{"compound": "AuLaO2", "space_group": "R-3m, rhombohedral", "system": "biaxial ε_∥ = +1%, (0001) plane", "method": "DFT (r2SCAN)", "wavenumber of the lowest-lying optical phonon at the Brillouin zone centre (negative if imaginary) [cm⁻¹]": 80.93}
{"compound": "YZn2In", "space_group": "Cmcm", "method": "PET-OMAD-S (machine-learned potential)", "wavenumber of the lowest-lying optical phonon at the Brillouin zone centre (negative if imaginary) [cm⁻¹]": 81.32}
{"compound": "Cu3Pt", "space_group": "R-3m, rhombohedral", "system": "at the lattice parameters of Cu3Ni", "method": "DFT (PBEsol)", "wavenumber of the lowest-lying optical phonon at the Brillouin zone centre (negative if imaginary) [cm⁻¹]": -41.14}
{"compound": "Au3CsRb2Sb2", "space_group": "R-3m, rhombohedral", "method": "DFT (PBEsol)", "wavenumber of the lowest-lying optical phonon at the Brillouin zone centre (negative if imaginary) [cm⁻¹]": 23.96}
{"compound": "NbZr2", "space_group": "P6/mmm, hexagonal", "system": "at the lattice parameters of HfZr2", "method": "SevenNet-0 (machine-learned potential)", "wavenumber of the lowest-lying optical phonon at the Brillouin zone centre (negative if imaginary) [cm⁻¹]": -71.52}
{"compound": "Pb3S4Zn", "space_group": "Pmn2_1, orthorhombic", "method": "PET-MAD-S 1.6 (machine-learned potential)", "wavenumber of the lowest-lying optical phonon at the Brillouin zone centre (negative if imaginary) [cm⁻¹]": -42.20}
{"compound": "CaFe2SiP", "space_group": "I4mm", "method": "DFT (PBEsol)", "wavenumber of the lowest-lying optical phonon at the Brillouin zone centre (negative if imaginary) [cm⁻¹]": 208.5}
{"compound": "AsIn3PSb", "space_group": "C222, orthorhombic", "method": "PET-OMat-S (machine-learned potential)", "wavenumber of the lowest-lying optical phonon at the Brillouin zone centre (negative if imaginary) [cm⁻¹]": 43.49, "mean phonon thermal conductivity κ_ph at a temperature of 300 K [W/m·K]": 9.348, "average lattice thermal conductivity of the isotopically pure crystal at 300 K [W/m·K]": 9.372}